{"compound": "orthorhombic Na(H₂)(SH)", "space_group": "Pmc2₁", "method": "r2SCAN+rVV10", "unit cell volume (Z = 2) [Å³]": 187.6}
{"compound": "orthorhombic LiZrCu₂Au₂", "space_group": "Imm2", "method": "DFT-PBEsol", "unit cell volume [Å³]": 192.1, "number of atoms in the cell": 12, "volume per atom [Å³]": 16.01}
{"compound": "tetragonal Al₄SnSb₂Te", "space_group": "I4̄", "method": "r2SCAN+rVV10", "volume of the conventional unit cell (16 atoms) [Å³]": 473.8}
{"compound": "tetragonal CaZnO₂", "space_group": "I4₁/amd", "method": "DFT-PBEsol", "volume of the conventional unit cell [Å³]": 187.9, "number of atoms in the cell": 16}
{"compound": "K3Cr2UTe6", "space_group": "C2/m", "method": "r2SCAN+rVV10", "unit-cell volume [Å³]": 757.4, "number of atoms in the cell": 24}
{"compound": "cubic TiGa", "space_group": "Pm3̄m", "method": "MACE-MPA-0 (machine-learned potential)", "unit cell volume (2 atoms) [Å³]": 32.33, "volume per atom [Å³]": 16.17}
{"compound": "monoclinic Ag₂Al₂TeSe₃", "space_group": "C2", "method": "DFT-PBEsol", "cell volume [Å³]": 406.7, "number of formula units Z": 2}
{"compound": "tetragonal MnFe₂Pt", "space_group": "P4/mmm", "method": "DFT-r2SCAN", "unit cell volume (4 atoms) [Å³]": 55.08, "volume per atom [Å³]": 13.77}
{"compound": "monoclinic MoS₂Br₁₂", "space_group": "C2/m", "method": "r2SCAN+U+rVV10", "unit-cell volume (30 atoms) [Å³]": 1082}
{"compound": "wurtzite GaP", "space_group": "P63mc", "method": "DFT-PBE", "unit cell volume (Z = 2) [Å³]": 83.45}
{"compound": "SnSi2O6", "space_group": "C2", "method": "revPBE+D3(BJ)", "cell volume V (Z = 2) [Å³]": 241.6, "volume per atom [Å³]": 13.42}
{"compound": "Fe8Hg2Al3B8", "space_group": "Immm", "method": "DFT-r2SCAN", "cell volume V (42 atoms) [Å³]": 420.8}
{"compound": "orthorhombic W₅Mo", "space_group": "Cmmm", "method": "DFT-PBE", "unit-cell volume [Å³]": 193.0, "number of formula units Z": 2}
{"compound": "TiAg2", "space_group": "I4/mmm", "method": "DFT-r2SCAN", "cell volume V (Z = 2) [Å³]": 101.7, "volume per atom [Å³]": 16.94}
{"compound": "orthorhombic ordered Zr₀.₂₅Ti₀.₇₅Si₂", "space_group": "Amm2", "method": "DFT-r2SCAN", "unit cell volume (24 atoms) [Å³]": 356.4}
{"compound": "rhombohedral InPO₂", "space_group": "R3̄m", "method": "DFT-r2SCAN", "conventional cell volume (hexagonal axes) [Å³]": 166.6, "number of formula units Z": 3}
{"compound": "monoclinic CrSi₃", "space_group": "P2₁/m", "method": "DFT-r2SCAN", "unit-cell volume (Z = 20) [Å³]": 1118}
{"compound": "Bi2FeTiO6", "space_group": "P21/c", "method": "r2SCAN+U", "conventional cell volume (Z = 2) [Å³]": 246.8, "volume per atom [Å³]": 12.34}
{"compound": "tetragonal RhHg₂", "space_group": "P4/mmm", "method": "DFT-PBE", "conventional cell volume [Å³]": 65.88, "number of atoms in the cell": 3}
{"compound": "CuSbS3", "space_group": "P21/c", "method": "DFT-HSE06", "unit cell volume (Z = 4) [Å³]": 475.0, "volume per atom [Å³]": 23.75}
{"compound": "triclinic Ca₆Mg₅Al₂Si₁₁O₃₆", "space_group": "P1", "method": "DFT-r2SCAN", "volume of the conventional unit cell (Z = 1) [Å³]": 653.4}
{"compound": "tetragonal Mn₂PtPdNi₂", "space_group": "P4/mmm", "method": "rev-vdW-DF2", "cell volume V (Z = 1) [Å³]": 79.39}
{"compound": "alpha-tungsten hexachloride", "method": "BEEF-vdW", "volume of the unit cell (hexagonal axes, 21 atoms) [Å³]": 636.1}
{"compound": "CuPt-ordered Ga2PAs", "space_group": "R3m", "method": "GFN1-xTB (tight binding)", "unit cell volume (hexagonal axes) [Å³]": 278.3, "number of formula units Z": 3, "volume per atom [Å³]": 23.19}
{"compound": "monoclinic CsPdBi", "space_group": "P2₁/m", "method": "r2SCAN+rVV10", "volume of the unit cell (6 atoms) [Å³]": 208.4, "volume per atom [Å³]": 34.73}
{"compound": "rhombohedral RbBaBr₃", "space_group": "R3c", "method": "r2SCAN+rVV10", "unit cell volume (hexagonal axes) [Å³]": 1306, "number of atoms in the cell": 30, "volume per atom [Å³]": 43.54}
{"compound": "tetragonal CsRbCa₂Bi₂", "space_group": "P4mm", "method": "DFT-r2SCAN", "volume of the unit cell [Å³]": 266.5, "number of atoms in the cell": 6}
{"compound": "trigonal LiCdSBr", "space_group": "P3m1", "method": "PET-OMat-S (machine-learned potential)", "unit-cell volume [Å³]": 104.8, "number of formula units Z": 1, "volume per atom [Å³]": 26.21}
{"compound": "rhombohedral Ca₃GeN₃", "space_group": "R3̄", "method": "r2SCAN+rVV10", "unit cell volume (hexagonal axes) [Å³]": 670.3, "number of atoms in the cell": 42}
{"compound": "rhombohedral Sr₂Cu₂Al", "space_group": "R3̄m", "method": "DFT-PBEsol", "cell volume (hexagonal axes) [Å³]": 429.1, "number of formula units Z": 3, "volume per atom [Å³]": 28.60}
{"compound": "wurtzite GaSb", "space_group": "P63mc", "method": "PBE+D3(BJ)", "volume of the unit cell [Å³]": 114.9, "number of formula units Z": 2}
{"compound": "hexagonal CsHfCl₃", "space_group": "P6₃/mmc", "method": "MACE-MPA-0 (machine-learned potential)", "unit cell volume (10 atoms) [Å³]": 286.8, "volume per atom [Å³]": 28.68}